Computed values

## Cr6Ga3CN2 (space group P63/mcm), double counting: fixed, bands: pbesol, kelvin: 600
PBEsol+DMFT at 600 K with a fixed double counting, paramagnetic results
paramagnet's gap by DMFT: 0.0 eV
mass enhancement by DMFT: 3.05
electronic heat capacity coefficient γ by DMFT, per formula unit: 113.8 mJ/(mol K²)
lasting local moment by DMFT: 1.50 μB
instantaneous local moment by DMFT: 2.46 μB